Simulation summary

CdTe (cadmium telluride), V_Cd-mediated In_Cd diffusion, zinc-blende, charge state -1
functional: RPA+ on HSE06's orbitals
remark: this method missed its lab check
migration barrier (in all three dimensions): 1.37 eV